Simulation summary

1. RbTa2AsS2 (No. 194): r²SCAN+rVV10 density 8.31 g/cm³, cohesive energy 5.53 eV/atom, states at Fermi level 0.13 per eV per atom
2. SrLaNi4As2P2 (No. 123): r2SCAN density 6.61 g/cm³, energy above competing phases 79 meV/atom, cohesive energy 4.58 eV/atom, states at Fermi level 0.55 per eV per atom
3. TiSi2O6 (No. 96): r²SCAN+rVV10 density 2.43 g/cm³, energy above competing phases 99 meV/atom, cohesive energy 6.58 eV/atom
4. half-Heusler LiMgP: PBEsol density 1.932 g/cm³, mean distance to the nearest neighbour 2.589 Å, lattice constant a 5.980 Å, mean distance from the Mg site to its 4 nearest neighbours 2.589 Å [measured: a = 6.02 Å (antifluorite type)]
5. WMoRhAl5 (No. 123): PBEsol density 7.299 g/cm³, mean distance to the nearest neighbour 2.698 Å, lattice constant a 3.815 Å, lattice constant c 8.090 Å, mean distance from the Rh site to its 12 nearest neighbours 2.713 Å
6. Ca3Ag2Zn2P4 (No. 164): r²SCAN+rVV10 density 4.46 g/cm³, energy above competing phases 47 meV/atom, cohesive energy 3.59 eV/atom
7. SrMnO3 (C2/m): r2SCAN density 5.49 g/cm³, energy above competing phases 14 meV/atom, cohesive energy 5.33 eV/atom
8. Na2Mg(SO3)2·2H2O (No. 2): r²SCAN+rVV10 density 2.35 g/cm³, energy above competing phases 55 meV/atom, cohesive energy 4.15 eV/atom
9. MnAg7O2 (No. 166): r2SCAN density 9.18 g/cm³, energy above competing phases 31 meV/atom, cohesive energy 3.47 eV/atom, states at Fermi level 0.31 per eV per atom
10. CuPd4O5 (No. 6): r2SCAN density 7.77 g/cm³, energy above competing phases 15 meV/atom, cohesive energy 4.07 eV/atom, states at Fermi level 0.20 per eV per atom
11. Fe2TiO5 (C2/c): PBE+U density 4.62 g/cm³ [measured: density = 4.81 g/cm³ (monoclinic, V3O5 type, single crystal, directly measured density, not X-ray)]
12. Ge2ZrTiO6 (No. 123): PBEsol density 5.019 g/cm³, mean distance to the nearest neighbour 2.095 Å, lattice constant a 3.993 Å, lattice constant c 7.893 Å, mean distance from the Ge site to its 12 nearest neighbours 2.815 Å
13. Rb2TlCrF6 (No. 225): r²SCAN+U density 4.89 g/cm³
14. Ra2MgWO6 (No. 225): r2SCAN density 8.97 g/cm³, energy above competing phases -24 meV/atom, cohesive energy 5.87 eV/atom
15. TlGeI2Br (No. 7): r²SCAN+rVV10 density 5.44 g/cm³, energy above competing phases 37 meV/atom, cohesive energy 2.69 eV/atom
16. GaIrO4 (No. 109): r2SCAN density 8.75 g/cm³, energy above competing phases -6 meV/atom, cohesive energy 4.91 eV/atom, states at Fermi level 0.13 per eV per atom
17. NiGaSi (I4/mmm): r2SCAN density 6.24 g/cm³, cohesive energy 4.32 eV/atom, states at Fermi level 0.235 per eV per atom
18. Sc3InO (No. 221): LDA density 5.40 g/cm³, states at Fermi level 0.58 per eV per atom
19. EuCuTeF (No. 129): r²SCAN+rVV10 density 7.60 g/cm³, cohesive energy 4.56 eV/atom
20. PdInSn (No. 216): r2SCAN density 8.50 g/cm³, energy above competing phases -15 meV/atom, cohesive energy 3.67 eV/atom, states at Fermi level 0.33 per eV per atom
21. B2 ScCd (Pm-3m): PBE density 5.88 g/cm³, energy above competing phases -95 meV/atom, cohesive energy 2.73 eV/atom, states at Fermi level 1.06 per eV per atom
22. Zr2TiVO8 (No. 121): r2SCAN density 5.41 g/cm³, energy above competing phases 116 meV/atom, cohesive energy 6.86 eV/atom
23. BeGeN2 (No. 33): r2SCAN density 4.86 g/cm³, cohesive energy 5.04 eV/atom
24. LiLa2RuO6 (P42/n): r2SCAN density 6.64 g/cm³, energy above competing phases 14 meV/atom, cohesive energy 5.98 eV/atom